Computed values

r2SCAN gives GaPY2 (Cmcm) a ħω_p (intraband, unscreened) of 2.92 eV, a smallest principal value of unscreened ħω_p of 1.11 eV, a lowest plasmon energy of 15.20 eV, a solar absorptance of an opaque sample of 58 %, a luminous transmittance of a 10 nm thick film of 33 % and a bandwidth of hyperbolic dispersion of 0.62 eV.

r2SCAN gives Au3RuZn6 (P21/m) a mean Bader basin volume V_Bader of Ru of 17.2 Å^3, a mean Bader basin volume V_Bader of Au of 19.8 Å^3 and a mean Bader basin volume V_Bader of Zn of 12.0 Å^3.

r2SCAN+rVV10 with HSE06 band edges predicts that ZnAl2O4 (100) on a MgO (100) substrate has a valence-band offset (ZnAl2O4 minus MgO) of -1.56 eV and a conduction-band offset (ZnAl2O4 minus MgO) of -2.21 eV.

r2SCAN+rVV10 gives Ba2MgWO6 (110)/Na3OCl (110) an ideal work of separation of 0.60 J m-2, a smallest cross-interface atomic separation of 2.21 Å and an interface dipole Δ of 0.94 eV.

r2SCAN gives Li5BeVSiO8 (P-42m) an atomic volume of 9.4 Å3/atom.

r2SCAN+rVV10 gives Bi2Hg3S2Cl8 (C2/m) a C46 of 4.3 GPa.

r2SCAN+U predicts that FeLaO6SrTi (F-43m) has a shortest Ti–O distance of 1.94 Å, a shortest Fe–O distance of 1.98 Å, a shortest La–O distance of 2.77 Å and a shortest Sr–O distance of 2.77 Å.

r2SCAN gives Rh3ZnZr2 (P-3m1) a ρλ product along the least favorable axis of 14.8 ×10⁻¹⁶ Ω m².

r2SCAN predicts that Sr2TiPbO6 (Fm-3m) has an ε(0) of 123.8.

r2SCAN predicts that BrF2Na (R-3m) ((0001)-plane biaxial strain: -2.4%) has an energy at which optical absorption first reaches 10 per micrometre of 5.373 eV, a reflectance at 589 nm of 6.669 %, a refractive index at 589 nm of 1.696, an imaginary part of the refractive index at 589 nm of 0.001, a refractive index at 193 nm of 2.684 and an imaginary part of the refractive index at 193 nm of 1.516.

r2SCAN gives La3N8NpP2 (P-3m1) a main component V_zz of the EFG tensor at P of -3.67 ×10²¹ V/m² and an electric field gradient asymmetry η at the phosphorus nucleus of 0.00.

r2SCAN+U gives the (010) facet of Ca2CoO6W (P21/c) (outermost layer O, subsurface O) a γ_surf of 1.11 J m-2.